DFT results

AMSET without the carriers' screening of phonons (r²SCAN's bands fitted to HSE06's, with spin-orbit coupling) predicts that La2AsH3 (P-3m1) (temperature: 300, bands: hse06, carriers: holes, doping: 19) has a relative contribution of polar optical phonons to hole scattering in the pure crystal at 300 K of 76 %, a polar optical phonon scattering rate of holes in the pure crystal at 300 K of 19.5 per ps and a thermoelectric power from AMSET for 10¹⁹ holes/cm³ at 300 K of 320 uV/K.